DFT results

monoclinic Zn3Se2S in Cc was studied in r2SCAN meta-GGA, where its K/G equals 2.17, its longitudinal sound velocity equals 4.76 km s⁻¹, its transverse acoustic velocity equals 2.54 km s⁻¹, its Debye-averaged speed of sound equals 2.84 km s⁻¹, its Debye temperature equals 303 K and its κ_min equals 0.70 W/mK.